Computed values

Task: estimate the r2SCAN+rVV10 result for C2H8ClN5O (P-1).
Answer: field gradient Vzz (O) -13.4 ×10²¹ V/m², field gradient's asymmetry (O) 0.80, quadrupole coupling size (O) 8.27 MHz, highest NQR line (O) 2.26 MHz, field gradient Vzz (Cl) 1.61 ×10²¹ V/m² and field gradient's asymmetry (Cl) 0.17

Q: What does DFT (r2SCAN) give for FeCrB (#62)?
A: The field gradient Vzz (Cr) is 1.04 ×10²¹ V/m², the field gradient's asymmetry (Cr) is 0.95, the quadrupole coupling size (Cr) is 3.77 MHz, the highest NQR line (Cr) is 2.15 MHz, the field gradient Vzz (Fe) is 1.58 ×10²¹ V/m² and the field gradient's asymmetry (Fe) is 0.50.

Task: estimate the DFT (r2SCAN) result for CaPaV2O8 (No. 119).
Answer: field gradient Vzz (Ca) 2.30 ×10²¹ V/m², field gradient's asymmetry (Ca) 0.00, quadrupole coupling size (Ca) 2.27 MHz and highest NQR line (Ca) 0.487 MHz

Task: estimate the r2SCAN+U result for MnPb$_{5}$Sb$_{2}$O$_{11}$ (#63).
Answer: field gradient Vzz (Mn) -4.46 ×10²¹ V/m², field gradient's asymmetry (Mn) 0.62, quadrupole coupling size (Mn) 35.6 MHz, highest NQR line (Mn) 10.0 MHz, field gradient Vzz (Sb) -2.87 ×10²¹ V/m² and field gradient's asymmetry (Sb) 0.50

Task: estimate the DFT (r2SCAN) result for Al$_{5}$CuCoLa (#44).
Answer: field gradient Vzz (La) 12.8 ×10²¹ V/m², field gradient's asymmetry (La) 0.03, quadrupole coupling size (La) 64.0 MHz, highest NQR line (La) 13.7 MHz, field gradient Vzz (Co) 2.01 ×10²¹ V/m² and field gradient's asymmetry (Co) 0.68

Task: estimate the DFT (r2SCAN) result for CuZrY (#12).
Answer: field gradient Vzz (Cu) -5.01 ×10²¹ V/m², field gradient's asymmetry (Cu) 0.64, quadrupole coupling size (Cu) 26.7 MHz and highest NQR line (Cu) 14.2 MHz

Q: What does DFT (r2SCAN) give for spinel Al$_{2}$CdS$_{4}$?
A: The field gradient Vzz (Cd) is 0.00 ×10²¹ V/m², the field gradient Vzz (Al) is -0.46 ×10²¹ V/m², the field gradient's asymmetry (Al) is 0.00, the quadrupole coupling size (Al) is 1.62 MHz, the highest NQR line (Al) is 0.487 MHz and the field gradient Vzz (S) is 1.01 ×10²¹ V/m².

Q: What does r2SCAN+U give for MnMg$_{3}$O$_{4}$ (#65)?
A: The field gradient Vzz (Mn) is 0.75 ×10²¹ V/m², the field gradient's asymmetry (Mn) is 0.30, the quadrupole coupling size (Mn) is 5.96 MHz and the highest NQR line (Mn) is 1.76 MHz.

Q: What does DFT (r2SCAN) give for Au$_{4}$Ca$_{3}$Ge$_{2}$ (#12)?
A: The field gradient Vzz (Ge) is 11.6 ×10²¹ V/m², the field gradient's asymmetry (Ge) is 0.24, the quadrupole coupling size (Ge) is 54.9 MHz and the highest NQR line (Ge) is 9.11 MHz.

Q: What does DFT (r2SCAN) give for Ba2AgZn2Al (Ibam)?
A: The field gradient Vzz (Zn) is 2.24 ×10²¹ V/m², the field gradient's asymmetry (Zn) is 0.51, the quadrupole coupling size (Zn) is 6.60 MHz, the highest NQR line (Zn) is 1.89 MHz, the field gradient Vzz (Al) is -2.36 ×10²¹ V/m² and the field gradient's asymmetry (Al) is 0.38.

Task: estimate the DFT (r2SCAN) result for CaIr2Zn4 (I4/mmm).
Answer: field gradient Vzz (Ca) 1.12 ×10²¹ V/m², field gradient's asymmetry (Ca) 0.00, quadrupole coupling size (Ca) 1.10 MHz, highest NQR line (Ca) 0.237 MHz, field gradient Vzz (Zn) -8.21 ×10²¹ V/m² and field gradient's asymmetry (Zn) 0.90

Q: What does DFT (r2SCAN) give for Ga$_{4}$CuRh$_{3}$ (#139)?
A: The field gradient Vzz (Cu) is 4.12 ×10²¹ V/m², the field gradient's asymmetry (Cu) is 0.00, the quadrupole coupling size (Cu) is 21.9 MHz, the highest NQR line (Cu) is 11.0 MHz, the field gradient Vzz (Ga) is 5.85 ×10²¹ V/m² and the field gradient's asymmetry (Ga) is 0.16.

Q: What does DFT (r2SCAN) give for Ni$_{6}$Ge$_{2}$H (#225)?
A: The field gradient Vzz (Ni) is -3.31 ×10²¹ V/m², the field gradient's asymmetry (Ni) is 0.00, the quadrupole coupling size (Ni) is 13.0 MHz, the highest NQR line (Ni) is 6.49 MHz, the field gradient Vzz (Ge) is 0.00 ×10²¹ V/m² and the field gradient Vzz (H) is 0.00 ×10²¹ V/m².

Q: What does DFT (r2SCAN) give for SrNb$_{2}$O$_{11}$P$_{2}$ (#166)?
A: The field gradient Vzz (Sr) is -3.67 ×10²¹ V/m², the field gradient's asymmetry (Sr) is 0.00, the quadrupole coupling size (Sr) is 27.1 MHz, the highest NQR line (Sr) is 4.51 MHz, the field gradient Vzz (Nb) is -3.64 ×10²¹ V/m² and the field gradient's asymmetry (Nb) is 0.00.

Q: What does DFT (r2SCAN) give for MoFe6Al5 (Immm)?
A: The field gradient Vzz (Mo) is -3.20 ×10²¹ V/m², the field gradient's asymmetry (Mo) is 0.67, the quadrupole coupling size (Mo) is 1.70 MHz and the highest NQR line (Mo) is 0.476 MHz.

Task: estimate the r2SCAN+rVV10 result for Ba$_{4}$Se$_{3}$Cl (#139).
Answer: field gradient Vzz (Cl) -0.53 ×10²¹ V/m², field gradient's asymmetry (Cl) 0.00, quadrupole coupling size (Cl) 1.05 MHz and highest NQR line (Cl) 0.524 MHz

Task: estimate the r2SCAN+U result for BaYMn2O5 (No. 123).
Answer: field gradient Vzz (Mn) 1.11 ×10²¹ V/m², field gradient's asymmetry (Mn) 0.00, quadrupole coupling size (Mn) 8.86 MHz and highest NQR line (Mn) 2.66 MHz

Q: What does DFT (r2SCAN) give for Ba2PN3 (P-1)?
A: The field gradient Vzz (P) is -4.52 ×10²¹ V/m² and the field gradient's asymmetry (P) is 0.89.

Task: estimate the DFT (r2SCAN) result for ZnNi$_{3}$La$_{3}$ (#63).
Answer: field gradient Vzz (Zn) 8.60 ×10²¹ V/m², field gradient's asymmetry (Zn) 0.51, quadrupole coupling size (Zn) 25.4 MHz and highest NQR line (Zn) 7.28 MHz

Q: What does r2SCAN+U give for Ba2CeCo2O6 (C2/m)?
A: The field gradient Vzz (Ba) is -6.09 ×10²¹ V/m², the field gradient's asymmetry (Ba) is 0.67, the quadrupole coupling size (Ba) is 34.7 MHz, the highest NQR line (Ba) is 18.6 MHz, the field gradient Vzz (Co) is -3.67 ×10²¹ V/m² and the field gradient's asymmetry (Co) is 0.03.

Task: estimate the r2SCAN+rVV10 result for Li2HgSnSe4 (I-42m).
Answer: field gradient Vzz (Se) 29.0 ×10²¹ V/m² and field gradient's asymmetry (Se) 1

Q: What does DFT (r2SCAN) give for Ta2NbRh (P4/mmm)?
A: The field gradient Vzz (Ta) is 3.70 ×10²¹ V/m², the field gradient's asymmetry (Ta) is 0.00, the quadrupole coupling size (Ta) is 284 MHz, the highest NQR line (Ta) is 60.8 MHz, the field gradient Vzz (Nb) is 9.39 ×10²¹ V/m² and the field gradient's asymmetry (Nb) is 0.00.

Task: estimate the DFT (r2SCAN) result for SnScBa (#129).
Answer: field gradient Vzz (Ba) 0.69 ×10²¹ V/m², field gradient's asymmetry (Ba) 0.00, quadrupole coupling size (Ba) 3.92 MHz, highest NQR line (Ba) 1.96 MHz, field gradient Vzz (Sc) 0.98 ×10²¹ V/m² and field gradient's asymmetry (Sc) 0.00

Q: What does DFT (r2SCAN) give for K$_{2}$MgWO$_{10}$P$_{2}$ (#92)?
A: The field gradient Vzz (K) is -3.33 ×10²¹ V/m², the field gradient's asymmetry (K) is 0.55, the quadrupole coupling size (K) is 4.85 MHz, the highest NQR line (K) is 2.55 MHz, the field gradient Vzz (Mg) is -0.72 ×10²¹ V/m² and the field gradient's asymmetry (Mg) is 0.73.

Task: estimate the r2SCAN+rVV10 result for Zr$_{2}$Te$_{3}$ (#148).
Answer: field gradient Vzz (Te) -2.33 ×10²¹ V/m² and field gradient's asymmetry (Te) 0.45

Task: estimate the DFT (r2SCAN) result for Ta4ZnSiC2 (P-6m2).
Answer: field gradient Vzz (Zn) -8.23 ×10²¹ V/m², field gradient's asymmetry (Zn) 0.00, quadrupole coupling size (Zn) 24.3 MHz, highest NQR line (Zn) 7.29 MHz, field gradient Vzz (Si) -4.09 ×10²¹ V/m² and field gradient's asymmetry (Si) 0.00

Task: estimate the DFT (r2SCAN) result for NaAg(NO3)2 (C2/c).
Answer: field gradient Vzz (N) -0.69 ×10²¹ V/m², field gradient's asymmetry (N) 0.17, quadrupole coupling size (N) 0.341 MHz and highest NQR line (N) 0.271 MHz

Q: What does DFT (r2SCAN) give for CoZrLa (#129)?
A: The field gradient Vzz (La) is 8.91 ×10²¹ V/m², the field gradient's asymmetry (La) is 0.00, the quadrupole coupling size (La) is 44.4 MHz, the highest NQR line (La) is 9.51 MHz, the field gradient Vzz (Zr) is 5.67 ×10²¹ V/m² and the field gradient's asymmetry (Zr) is 0.00.

Task: estimate the DFT (r2SCAN) result for orthorhombic TiDy$_{2}$O$_{5}$.
Answer: field gradient Vzz (Ti) -4.81 ×10²¹ V/m², field gradient's asymmetry (Ti) 0.03, quadrupole coupling size (Ti) 28.7 MHz and highest NQR line (Ti) 6.15 MHz

Task: estimate the r2SCAN+rVV10 result for C$_{4}$H$_{12}$F$_{6}$N$_{2}$Si (#15).
Answer: field gradient Vzz (N) -2.19 ×10²¹ V/m², field gradient's asymmetry (N) 0.83, quadrupole coupling size (N) 1.08 MHz, highest NQR line (N) 1.04 MHz, field gradient Vzz (Si) 0.92 ×10²¹ V/m² and field gradient's asymmetry (Si) 0.05

Q: What does r2SCAN+rVV10 give for YbBr3 (R-3)?
A: The field gradient Vzz (Br) is -11.6 ×10²¹ V/m², the field gradient's asymmetry (Br) is 0.28, the quadrupole coupling size (Br) is 86.4 MHz and the highest NQR line (Br) is 43.8 MHz.

Task: estimate the r2SCAN+U+rVV10 result for MnCs$_{2}$Br$_{4}$ (#62).
Answer: field gradient Vzz (Mn) 0.84 ×10²¹ V/m², field gradient's asymmetry (Mn) 0.76, quadrupole coupling size (Mn) 6.71 MHz and highest NQR line (Mn) 1.85 MHz